Calculated properties

- N$_2$H$_8$ThW$_6$S$_{20}$Br$_{14}$ (P$\bar{1}$), (001)-oriented surface: r2SCAN+rVV10 depth of the conduction band minimum below the vacuum level in semilocal DFT 2.37 eV, surface ionisation potential from a semi-local functional 4.76 eV